Calculated properties

Q: What does DFT-PBEsol give for NaTi2CP (space group P4mm)?
A: The cell volume is 93.56 Å³ and the number of formula units Z is 1.

Task: estimate the PET-MAD-S 1.6 (machine-learned potential) result for Al8PAs3Sb4 (space group R3m).
Answer: cell volume (hexagonal axes) 1238 Å³ and number of formula units Z 3

Q: What does r²SCAN+rVV10 give for MnGe2Te4 (space group R-3m)?
A: The cell volume (hexagonal axes, Z = 3) is 569.1 Å³.

Task: estimate the PET-OMat-S (machine-learned potential) result for AgGaSTe (space group P3m1).
Answer: cell volume 87.94 Å³ and number of atoms in the cell 4